First-principles data

At the r²SCAN level, ScTcO4 in I41md shows an energy of the lowest non-altermagnetic order relative to the lowest altermagnetic order of -115.2 meV per magnetic atom. At the r²SCAN+U level, ponomarevite (Cu4K4OCl10) shows an energy of the lowest non-altermagnetic order relative to the lowest altermagnetic order of -0.1 meV per magnetic atom.